| crystal | symmetry | theory | remark | result |
|---|---|---|---|---|
| LaMn2B2 | I4/mmm | DFT (PBE) | - | magnetic moment 3.07 μB per formula unit |
| BaZnOTe | P63mc | r2SCAN+rVV10 | - | net magnetic moment 0.00 μB/formula unit |
| Al8Sb2Te9 | P2_1 | r2SCAN meta-GGA | - | magnetic moment 0.00 μB per formula unit |
| LaMg2Pd | Cmcm | r2SCAN meta-GGA | - | total spin moment 0.00 μB per formula unit |
| IrTa2O7 | P1 | r2SCAN+rVV10 | - | net magnetic moment 0.00 μB per formula unit |
| Pt5Ni3 | I-4m2 | HSEsol | another spin order may be lower | total spin moment per formula unit 4.88 μB |
| BaGdS2 | R-3m | r2SCAN meta-GGA | another spin order may be lower | total spin moment 7.11 μB per formula unit |
| Ag2Ta2Se5 | P21/m | r2SCAN+rVV10 | the magnetic order is undecided | magnetic moment 0.52 μB per formula unit |
| Sc3Fe5C2 | P4/mbm | DFT (PBE) | another spin order may be lower | net moment 2.18 μB per formula unit |
| FeNiB2 | Amm2 | DFT-LDA | - | net magnetic moment 0.47 μB per formula unit |
| Mn3Al | I4/mmm | r2SCAN meta-GGA | - | magnetic moment per formula unit 2.02 μB |
| YTiTa2O8 | I-4 | DFT (PBEsol) | another spin order may be lower | magnetic moment per formula unit 1.00 μB |
| La5Ir3 | P4/ncc | r2SCAN meta-GGA | - | magnetic moment 0.00 μB per formula unit |
| Rb2YPuO4 | P2/m | r2SCAN meta-GGA | - | total spin moment per formula unit 0.00 μB |
| ScBiFe2O6 | R3 | RPBE | other calculations of this phase find no net moment | total spin moment 6.0 μB per formula unit |
| SrEuMgH6 | P3m1 | r2SCAN+rVV10 | - | magnetic moment per formula unit 7.00 μB |
| FePd2 | Pnma | r2SCAN meta-GGA | - | total spin moment per formula unit 4.01 μB |
| Fe3Ir | Fm-3m | r2SCAN meta-GGA | - | total spin moment per formula unit 9.58 μB |
| La3InGe | Fmm2 | r2SCAN meta-GGA | - | magnetic moment 0.8 μB/formula unit |
| YbNiB4 | Pbam | r2SCAN meta-GGA | - | total magnetic moment 0.00 μB/formula unit |
| Co2V2O7 | Fdd2 | r2SCAN+U | the magnetic order is undecided | total magnetic moment 0.00 μB/formula unit |
| AlGe4 | I41/a | r2SCAN meta-GGA | - | net moment 0.00 μB/formula unit |
| Na8Al4Ta3NbO20 | P21/m | r2SCAN meta-GGA | - | total magnetic moment 0.00 μB per formula unit |
| HgCdTe2 | I-42d | r2SCAN+rVV10 | - | net moment 0.00 μB/formula unit |